HSE06 gives Zn4SeSTe2 (C2) a unit cell volume of 399.9 Å³, a number of formula units Z of 2 and a volume per atom of 24.99 Å³.

PBEsol predicts that La2Rh2Au (Cmmm) has a cell volume (10 atoms) of 221.5 Å³.

CHGNet 0.3.0 (machine-learned potential) gives stannic oxide (SnO2) (P42/nmc) a cell volume V (6 atoms) of 71.18 Å³.

HSE06+D3 predicts that K2SeS4 (C2/m) has a volume of the unit cell of 736.4 Å³ and a number of formula units Z of 4.